DFT results

We ran r2SCAN with HSE06 band edges on Cl replacing O in monoclinic In$_{2}$Ti$_{2}$O$_{7}$ (space group C2/m, monoclinic) (Wyckoff position 8j (0.23, 0.17, 0.21)) (remark: further charges may be stable) and found that its unpaired-spin count for q = +1 is 0.00 and its unpaired-spin count for q = 0 is 1. We ran r2SCAN with HSE06 band edges on interstitial H in scheelite-type SrMoO4 (space group I41/a) and found that its unpaired-spin count for q = +1 is 0.00, its unpaired-spin count for q = 0 is 1 and its unpaired-spin count for q = -1 is 0.00.